Computed values

Task: estimate the DFT (r2SCAN) result for Ti3PdIn2 in P4/mmm.
Answer: E above hull 19 meV atom⁻¹, cohesive energy of the solid 4.18 eV/atom, density of states at the Fermi energy 0.49 per eV per atom, unenhanced Sommerfeld coefficient γ 6.96 mJ/(mol K²) and theoretical density 7.36 g cm⁻³